Simulation summary

compound, space group, system, method, remark, result, expt.
C₁₈H₁₀CrN₂O₆, "P-1, no. 2", -, r²SCAN+rVV10, -, electric field gradient V_zz at Cr 0.71 ×10²¹ V/m²; electric field gradient asymmetry η at the chromium nucleus 0.86; absolute value of the nuclear quadrupole coupling constant of chromium 2.56 MHz; highest nuclear quadrupole resonance frequency of chromium 1.43 MHz, -
HfTi2C, Cmmm, -, PBEsol, -, volume per atom 15 Å^3/atom, -
PdCuSr₂Cl₈, "Fmmm, no. 69", -, PET-OMat-S+D3(BJ) (machine-learned potential), not the ground state, polycrystalline transverse sound velocity 1.877 km/s; θ_D^el 215.5 K, -
InYSe₃, "R3m, no. 160", -, r²SCAN+rVV10, -, formation energy relative to the convex hull 27 meV atom⁻¹; cohesive energy E_c 4.42 eV atom⁻¹; crystallographic density D_x 5.08 g/cm^3, -
NbErO₄, "C2/c, no. 15", at 600 K, r2SCAN, -, a-axis lattice thermal conductivity 3.0 W/(m K); κ_L along b 2.4 W/(m K); lattice thermal conductivity along the c axis 3.0 W/(m K), -
Sn₂CuCa, "Cmcm, no. 63", -, r2SCAN, -, ε_2^inter(3 eV) 18; ε_2^inter(5 eV) 6.1, -
UCl3F, C2/m, -, r²SCAN+rVV10, -, μ_0M_s 0.20 T, -
C32H30Si2, P-1, -, r²SCAN+rVV10, -, electric field gradient V_zz at Si 3.03 ×10²¹ V/m²; electric field gradient asymmetry η at the silicon nucleus 0.05, -
Ru₂LaSi₂, "I4/mmm, no. 139", "(001)-oriented surface, half a plane of La termination above Si", r2SCAN, -, WF 2.0 eV, -
Ti4V2In5, P2/m, -, r2SCAN, -, C44 61.4 GPa; C55 43.4 GPa; C66 68.1 GPa; C15 -18.9 GPa; C25 0.9 GPa; C35 16.6 GPa, -
CdZnTe₂(100) [zincblende (110)]/Cu₂MgSiS₄(010) heterojunction, -, -, r²SCAN+rVV10 with HSE06 band edges, -, valence band offset ΔE_v (positive if lower in Cu₂MgSiS₄) 0.762 eV; conduction band offset ΔE_c (positive if lower in Cu₂MgSiS₄) -0.816 eV, -
Li₃VO₄·6H₂O, "R3, no. 146", -, r2SCAN, -, "maximum squared thickness-shear coupling factor 0.4 %; highest e_31,f under substrate clamping 0.10 C m⁻²; max. energy harvesting FoM 0.21 GPa", -
non-crystalline aluminum zirconium titanium oxide (Al₀.₇₅Zr₀.₂Ti₀.₀₅O₁.₆₂₅), -, -, r²SCAN+rVV10, a learned potential made the glass, mass density ρ_m 3.78 g/cm^3, -
Ba2Sr5Bi3O2, I4/mmm, -, r²SCAN+rVV10, -, per-atom electron population of the occupied Ba(5p) states 6.0; occupied Ba 5p band center relative to the Fermi level -14.84 eV; per-atom electron population of the occupied Bi(6s) states 1.8; occupied Bi 6s band center relative to the Fermi level -11.23 eV; per-atom electron population of the occupied Bi(6p) states 4.8; occupied Bi 6p band center relative to the Fermi level -2.73 eV, -
V(100)/Cu₂HgSiTe₄(001) interface, -, -, r²SCAN+rVV10, this method failed a lab check: work of separation, work of separation W_sep 3.01 J m⁻², -
HgSnGeO5, C2/c, -, r2SCAN, -, average net Bader charge per Hg atom 1.15 e; average net Bader charge per Sn atom 2.65 e; average net Bader charge per Ge atom 2.47 e; average net Bader charge per O atom -1.25 e, -
YCa₃Sb₂, "Immm, no. 71", -, r²SCAN+rVV10, -, "plasma frequency 2.27 eV; Fermi velocity v_F (rms) 3.77 ×10⁵ m/s; ρλ 37.8 ×10⁻¹⁶ Ω m²; ω_p,min 0.80 eV; max. plasma freq. 2.97 eV; resistivity–mean free path product along the best axis 23.6 ×10⁻¹⁶ Ω m²", -
K2NdErTe4, P2/m, -, r²SCAN+rVV10, -, E_form -1.7 eV atom⁻¹, -
Ga₂IrRu, "P4/mmm, no. 123", -, r2SCAN, -, volume per atom 14 Å^3/atom, -
hexagonal Si₃N₄(10-10)/Bi₂Al₄O₉(010) heterojunction, -, -, r²SCAN+rVV10 with HSE06 band edges, -, valence band offset ΔE_v (positive if lower in Bi₂Al₄O₉) 1.59 eV; conduction band offset ΔE_c (positive if lower in Bi₂Al₄O₉) 3.52 eV, -
"non-crystalline Se-Sb-Te (28 at.% Sb and 10 at.% Te, balance Se)", -, -, r²SCAN+rVV10, a learned potential made the glass, mass density ρ_m 5.13 g/cm^3, -
Cd₂SeS, "I-42d, no. 122", carriers: both, "PBEsol, with HSE06's band energies", -, "acoustic phonon contribution to electron resistivity (to the nearest 5%) 0.00 %; electron density-of-states effective mass (HSE06) 0.14 m_e; μ_p along the axis of maximum hole mobility, from full matrix elements 45 cm²/(V s); basal-plane hole mobility (tetragonal, trigonal or hexagonal crystal) 42 cm²/(V s); hole mobility μ_h along the tetragonal, trigonal or hexagonal c axis 45 cm²/(V s); hole mobility weighted by the density-of-states effective mass to the power 3/2 40 cm²/(V s)", -
Sn₂Ba₃, "P4₃2₁2, no. 96", "Ge_Sn defect, in the growth that favours it most", r²SCAN with HSE06 band edges, -, "formation energy (charge 0, Fermi level at VBM) 0.25 eV", -
rock-salt EuS, -, on the r2SCAN+rVV10 structure, PBEsol-1/2, -, calculated VBM–CBM gap 0.0 eV, optical gap 1.65 eV (absorption edge)